Computed values

ZrSc8N9 [I4/mmm] was studied in r²SCAN, where its magnetic moment equals 0.00 μB per formula unit.